TiNbMo4 (Cmmm) was studied in r²SCAN, where its conventional cell volume (12 atoms) equals 192.0 Å³ and its volume per atom equals 16.00 Å³.

Within r²SCAN+U+rVV10, CrMoCl6 (R-3) is found to have a unit cell volume (hexagonal axes) of 511.9 Å³, a number of atoms in the cell of 24 and a volume per atom of 21.33 Å³.